Calculated properties

TiOF (Pmmn, No. 59) was studied in r2SCAN+U+rVV10, where its magnitude of the O quadrupole coupling constant equals 1.20 MHz, its position of the highest-frequency peak in the oxygen NQR spectrum equals 0.354 MHz, its V_zz at the F nucleus equals 3.78 ×10²¹ V/m² and its F-site field-gradient asymmetry parameter equals 0.08.

Within r2SCAN+rVV10, C6H2Br2Cl3NO (P21/c) is found to have a magnitude of the N quadrupole coupling constant of 2.48 MHz and a position of the highest-frequency peak in the nitrogen NQR spectrum of 2.18 MHz.

La2NiPt4Sb3 (P-4m2, No. 115) was studied in DFT (r2SCAN), where its magnitude of the Ni quadrupole coupling constant equals 11.2 MHz and its position of the highest-frequency peak in the nickel NQR spectrum equals 5.66 MHz.

Hf2AlGe (P21/m, No. 11) was studied in DFT (r2SCAN), where its magnitude of the Ge quadrupole coupling constant equals 8.59 MHz and its position of the highest-frequency peak in the germanium NQR spectrum equals 1.43 MHz.

ScTaO4 (Pnc2, No. 30) was studied in DFT (r2SCAN), where its magnitude of the Ta quadrupole coupling constant equals 1962 MHz and its position of the highest-frequency peak in the tantalum NQR spectrum equals 396 MHz.

Within DFT (r2SCAN), HfTaCu2Si4 (P4mm, No. 99) is found to have a magnitude of the Ta quadrupole coupling constant of 664 MHz, a position of the highest-frequency peak in the tantalum NQR spectrum of 142 MHz, a V_zz at the Cu nucleus of 1.64 ×10²¹ V/m², a Cu-site field-gradient asymmetry parameter of 0.16, a magnitude of the Cu quadrupole coupling constant of 8.70 MHz and a position of the highest-frequency peak in the copper NQR spectrum of 4.37 MHz.

Within r2SCAN+U, RbNiSbF6 (P3) is found to have a magnitude of the Ni quadrupole coupling constant of 2.47 MHz, a position of the highest-frequency peak in the nickel NQR spectrum of 1.24 MHz, a V_zz at the Sb nucleus of -17.9 ×10²¹ V/m², a Sb-site field-gradient asymmetry parameter of 0.00, a magnitude of the Sb quadrupole coupling constant of 235 MHz and a position of the highest-frequency peak in the antimony NQR spectrum of 70.4 MHz.

Within r2SCAN+rVV10, Ca2LaSe3 (Immm, No. 71) is found to have a magnitude of the La quadrupole coupling constant of 6.35 MHz and a position of the highest-frequency peak in the lanthanum NQR spectrum of 1.34 MHz.

Within DFT (r2SCAN), SrCaAu3 (Cmcm, No. 63) is found to have a magnitude of the Ca quadrupole coupling constant of 0.580 MHz and a position of the highest-frequency peak in the calcium NQR spectrum of 0.124 MHz.

Within DFT (r2SCAN), SrZrRuO6 (P-31c, No. 163) is found to have a magnitude of the Zr quadrupole coupling constant of 19.7 MHz, a position of the highest-frequency peak in the zirconium NQR spectrum of 5.90 MHz, a V_zz at the Ru nucleus of -3.22 ×10²¹ V/m², a Ru-site field-gradient asymmetry parameter of 0.00, a magnitude of the Ru quadrupole coupling constant of 35.8 MHz and a position of the highest-frequency peak in the ruthenium NQR spectrum of 10.7 MHz.

BaCa(HPO4)2 (P21/c) was studied in DFT (r2SCAN), where its magnitude of the Ca quadrupole coupling constant equals 2.27 MHz and its position of the highest-frequency peak in the calcium NQR spectrum equals 0.458 MHz.

Within r2SCAN+rVV10, Ba4GeSI2 (P2/m, No. 10) is found to have a magnitude of the S quadrupole coupling constant of 2.46 MHz and a position of the highest-frequency peak in the sulfur NQR spectrum of 1.25 MHz.

Na2CaPd2O6 (C2/m) was studied in DFT (r2SCAN), where its magnitude of the Ca quadrupole coupling constant equals 3.57 MHz and its position of the highest-frequency peak in the calcium NQR spectrum equals 0.765 MHz.

Within DFT (r2SCAN), ScMgGa (P63/mmc, No. 194) is found to have a magnitude of the Mg quadrupole coupling constant of 8.48 MHz, a position of the highest-frequency peak in the magnesium NQR spectrum of 2.54 MHz, a V_zz at the Ga nucleus of 4.04 ×10²¹ V/m², a Ga-site field-gradient asymmetry parameter of 0.00, a magnitude of the Ga quadrupole coupling constant of 16.7 MHz and a position of the highest-frequency peak in the gallium NQR spectrum of 8.35 MHz.

Within DFT (r2SCAN), Ti2Mo2C3 (C2/m, No. 12) is found to have a magnitude of the Mo quadrupole coupling constant of 1.11 MHz and a position of the highest-frequency peak in the molybdenum NQR spectrum of 0.322 MHz.

TaNb2Ga (P4/mmm) was studied in DFT (r2SCAN), where its magnitude of the Nb quadrupole coupling constant equals 18.6 MHz, its position of the highest-frequency peak in the niobium NQR spectrum equals 3.11 MHz, its V_zz at the Ga nucleus equals -2.52 ×10²¹ V/m², its Ga-site field-gradient asymmetry parameter equals 0.00, its magnitude of the Ga quadrupole coupling constant equals 10.4 MHz and its position of the highest-frequency peak in the gallium NQR spectrum equals 5.22 MHz.

CoN2F2 (P-3m1, No. 164) was studied in r2SCAN+rVV10, where its magnitude of the N quadrupole coupling constant equals 5.68 MHz, its position of the highest-frequency peak in the nitrogen NQR spectrum equals 4.26 MHz, its V_zz at the F nucleus equals -4.42 ×10²¹ V/m² and its F-site field-gradient asymmetry parameter equals 0.07.

MoGaGe (P3212, No. 153) was studied in DFT (r2SCAN), where its magnitude of the Ga quadrupole coupling constant equals 28.2 MHz, its position of the highest-frequency peak in the gallium NQR spectrum equals 14.3 MHz, its V_zz at the Ge nucleus equals -6.90 ×10²¹ V/m², its Ge-site field-gradient asymmetry parameter equals 0.36, its magnitude of the Ge quadrupole coupling constant equals 32.7 MHz and its position of the highest-frequency peak in the germanium NQR spectrum equals 5.40 MHz.

SrMg3Cu (P21/m) was studied in DFT (r2SCAN), where its magnitude of the Cu quadrupole coupling constant equals 17.0 MHz and its position of the highest-frequency peak in the copper NQR spectrum equals 8.95 MHz.

Sc2MgPd2 (P4/mbm, No. 127) was studied in DFT (r2SCAN), where its magnitude of the Mg quadrupole coupling constant equals 8.38 MHz, its position of the highest-frequency peak in the magnesium NQR spectrum equals 2.51 MHz, its V_zz at the Pd nucleus equals 6.28 ×10²¹ V/m², its Pd-site field-gradient asymmetry parameter equals 0.18, its magnitude of the Pd quadrupole coupling constant equals 100 MHz and its position of the highest-frequency peak in the palladium NQR spectrum equals 29.9 MHz.

Sr2BiF2 (I4/mmm, No. 139) was studied in DFT (r2SCAN), where its magnitude of the Bi quadrupole coupling constant equals 773 MHz, its position of the highest-frequency peak in the bismuth NQR spectrum equals 129 MHz, its V_zz at the F nucleus equals 0.87 ×10²¹ V/m² and its F-site field-gradient asymmetry parameter equals 0.00.

Within r2SCAN+rVV10, KBaInAs2 (C2/m, No. 12) is found to have a magnitude of the Ba quadrupole coupling constant of 67.6 MHz, a position of the highest-frequency peak in the barium NQR spectrum of 34.2 MHz, a V_zz at the In nucleus of -5.02 ×10²¹ V/m², an In-site field-gradient asymmetry parameter of 0.25, a magnitude of the In quadrupole coupling constant of 93.7 MHz and a position of the highest-frequency peak in the indium NQR spectrum of 15.5 MHz.

monoclinic Ba2CuSi2O7 was studied in DFT (r2SCAN), where its magnitude of the Cu quadrupole coupling constant equals 94.8 MHz, its position of the highest-frequency peak in the copper NQR spectrum equals 47.7 MHz, its V_zz at the Si nucleus equals 3.55 ×10²¹ V/m² and its Si-site field-gradient asymmetry parameter equals 0.48.

Within r2SCAN+rVV10, K2La2PaSe6 (C2/m, No. 12) is found to have a magnitude of the La quadrupole coupling constant of 27.7 MHz and a position of the highest-frequency peak in the lanthanum NQR spectrum of 5.93 MHz.